DFT results

Cd4ZnSe5 (I-4) was studied in HSE, where its cell parameter a equals 9.566 Å, its lattice constant c equals 6.057 Å, its mass density equals 5.452 g/cm^3 and its nearest-neighbor distance averaged over all atoms equals 2.566 Å.
Barium-site magnesium (Mg_Ba) (site 2 of 3) in Ba₄Ta₂O₉ (P6₃/m, no. 176) (1 in 8) was studied in r²SCAN, where its cell parameter a equals 5.964 Å, its lattice constant c equals 15.62 Å, its average nearest-neighbor distance at the 6-coordinate dopant site equals 2.139 Å and its change in cell volume per atom equals -9.528 %.
Within GGA-PBEsol, RbNa₂Bi (Fm3̄m, no. 225) is found to have a cell parameter a of 7.967 Å, a mass density of 4.472 g/cm^3, a nearest-neighbor distance averaged over all atoms of 3.450 Å and a closest interatomic contact involving bismuth of 3.450 Å.
Hf₃Ge₂ (P4/mbm, no. 127) (at 10 GPa) was studied in r²SCAN, where its cell parameter a equals 6.995 Å, its lattice constant c equals 3.597 Å, its mass density equals 12.84 g/cm^3, its nearest-neighbor distance averaged over all atoms equals 2.642 Å, its shortest Ge–neighbor distance in the first coordination shell equals 2.564 Å and its largest Ge–ligand distance in the first coordination shell equals 2.782 Å. In experiments on Hf3Ge2 (U3Si2 type, P4/mbm) at ambient pressure, a = 7.06, c = 3.72 Å.
Within r2SCAN+D3(BJ), C₁₈H₁₄O₂S₂ (P1̄, no. 2) (at 2 GPa) is found to have a cell parameter a of 3.612 Å, a lattice constant b of 9.599 Å, a lattice constant c of 10.20 Å, a mass density of 1.649 g/cm^3, a nearest-neighbor distance averaged over all atoms of 1.164 Å and a shortest S–neighbor distance in the first coordination shell of 1.719 Å.
Within r²SCAN, silicon-site aluminum (Al_Si) in TaIrSi (Pnma, no. 62) (1 in 8) is found to have a cell parameter a of 6.408 Å, a lattice constant b of 3.798 Å, a lattice constant c of 7.282 Å, an average nearest-neighbor distance at the 9-coordinate dopant site of 2.607 Å and a change in cell volume per atom of 0.663 %.
Within r²SCAN, Hg₃Zn₂Se₅ (Cm, no. 8) is found to have a cell parameter a of 14.02 Å, a lattice constant b of 4.204 Å, a lattice constant c of 10.36 Å, a mass density of 7.031 g/cm^3, a nearest-neighbor distance averaged over all atoms of 2.519 Å and an interaxial angle β in the conventional cell of 119.3 °.
Within r2SCAN+rVV10, Mg2Ge2Se3Te3 (Cm) (-2% biaxial strain in the (001) plane) is found to have a cell parameter a of 16.81 Å, a lattice constant b of 3.989 Å, a lattice constant c of 7.935 Å, a mass density of 5.093 g/cm^3, a nearest-neighbor distance averaged over all atoms of 2.623 Å and a shortest Se–neighbor distance in the first coordination shell of 2.521 Å.